Calculated properties

Task: estimate the r2SCAN result for tetragonal CaAu₄Cd₂ (I4/mmm, No. 139).
Answer: volume-specific absorption cross-section σ_abs/V of a small sphere in H₂O (400–700 nm) 20 μm²/μm³ and volume-specific absorption cross-section σ_abs/V of a small sphere in H₂O (700–1350 nm) 4.3 μm²/μm³